DFT results

According to r2SCAN, NaSrAs in No. 189 has a volume of the unit cell of 243.5 Å³ and a number of formula units Z of 3.
According to PET-OMat-S (machine-learned potential), HfZrN<sub>2</sub> in No. 59 has a unit cell volume of 95.48 Å³ and a number of formula units Z of 2.
At the r2SCAN level, NaTl<sub>2</sub>GaF<sub>6</sub> in No. 164 shows a cell volume V (Z = 1) of 177.9 Å³.
According to MACE-MPA-0 (machine-learned potential), Sn<sub>5</sub>Ge<sub>2</sub>Pb<sub>3</sub> in No. 160 has a unit cell volume (hexagonal axes) of 1055 Å³ and a number of formula units Z of 3.
At the PBEsol level, Cd<sub>4</sub>HgSe<sub>5</sub> in No. 160 shows a cell volume V (hexagonal axes) of 851.8 Å³ and a number of atoms in the cell of 30.
At the PET-OMat-S (machine-learned potential) level, Ni<sub>3</sub>Sn<sub>4</sub> in No. 12 shows a volume of the unit cell (14 atoms) of 254.9 Å³.
According to PBEsol, Pb<sub>2</sub>CdSn<sub>3</sub>Te<sub>6</sub> in No. 12 has a unit cell volume (Z = 2) of 748.6 Å³ and a volume per atom of 31.19 Å³.
At the r²SCAN+D3(BJ) level, CTe2 in Cmce (remark: doubtful: two programs disagree under rev-vdW-DF2) shows a volume of the unit cell of 409.3 Å³ and a number of atoms in the cell of 12.